Compound & Space group & Method & Remark & Result \\
\hline
rhombohedral In₇As₃Sb₄ & R3 & r2SCAN & - & conventional cell volume (hexagonal axes) 1353 Å³; number of atoms in the cell 42 \\
trigonal CdZn₂Sb₂ & P3̄m1 & PET-OMat-S (machine-learned potential) & - & volume of the unit cell (Z = 1) 124.9 Å³ \\
trigonal Sn₅Pb₄Si₃ & P3m1 & PBEsol & - & unit cell volume 388.4 Å³; number of formula units Z 1; volume per atom 32.36 Å³ \\
NaBaMgAg & P4/nmm & r2SCAN & - & conventional cell volume 269.9 Å³; number of atoms in the cell 8 \\
CaAg2MgF6 & P21/c & r2SCAN & - & cell volume 269.0 Å³; number of formula units Z 2 \\
trigonal TiMoSTe₃ & P3m1 & rev-vdW-DF2 & - & volume of the conventional unit cell (Z = 1) 145.6 Å³ \\
SrBaH4 & P4/mmm & PBE & - & unit-cell volume 113.9 Å³; number of atoms in the cell 6 \\
tetragonal Ag₃InAl₂Se₆ & I4̄ & PET-MAD-S 1.6 (machine-learned potential) & - & cell volume V (48 atoms) 1234 Å³; volume per atom 25.70 Å³ \\
tetragonal Nb₃Co₂Cu & P4/mmm & r2SCAN & - & volume of the unit cell (Z = 1) 85.04 Å³ \\
monoclinic AlIn₄GaSe₆ & Cm & rev-vdW-DF2 & - & unit-cell volume (24 atoms) 677.2 Å³ \\
rhombohedral SnSb₂Te₄ & R3̄m & rev-vdW-DF2 & - & conventional cell volume (hexagonal axes, 21 atoms) 685.7 Å³ \\
trigonal InAl₂P₃ & P3m1 & GFN1-xTB (tight binding) & - & volume of the unit cell (6 atoms) 138.6 Å³ \\
rock-salt SnTe & Fm-3m & LDA & - & unit-cell volume 244.2 Å³; number of formula units Z 4 \\
orthorhombic Ag₂Te & Cmce & PBEsol & - & unit-cell volume (12 atoms) 272.1 Å³; volume per atom 22.67 Å³ \\
ilmenite-type MgTiO₃ & - & LDA & - & unit cell volume (hexagonal axes) 297.7 Å³; number of atoms in the cell 30 \\
monoclinic KSb₃S₅ & P2₁/c & r²SCAN+rVV10 & - & cell volume (36 atoms) 950.4 Å³ \\
rhombohedral AgCrTe₂ & R3̄m & r²SCAN+rVV10 & - & conventional cell volume (hexagonal axes) 285.5 Å³; number of formula units Z 3; volume per atom 23.79 Å³ \\
monoclinic AuO & C2/m & rev-vdW-DF2 & - & volume of the unit cell 124.2 Å³; number of atoms in the cell 8 \\
cubic Ba₂ScFeO₆ & Fm3̄m & SevenNet-0 (machine-learned potential) & not the ground state & unit cell volume (40 atoms) 533.4 Å³ \\
rhombohedral ordered GeTe₀.₅Se₀.₅ & R3̄m & r²SCAN+rVV10 & - & unit cell volume (hexagonal axes) 288.1 Å³; number of atoms in the cell 12 \\
tetragonal ordered GaP₀.₇₅As₀.₂₅ & P4̄m2 & PBEsol & - & volume of the unit cell 165.5 Å³; number of atoms in the cell 8 \\
orthorhombic In₇AlP₈ & Amm2 & r2SCAN & - & unit cell volume 800.7 Å³; number of formula units Z 2 \\
tetragonal LaNdFeO₄ & I4mm & SevenNet-0 (machine-learned potential) & - & unit cell volume (Z = 2) 205.7 Å³ \\
tetragonal AgAlS₂ & P4₂/m & r²SCAN0 & - & cell volume (8 atoms) 225.2 Å³; volume per atom 28.15 Å³ \\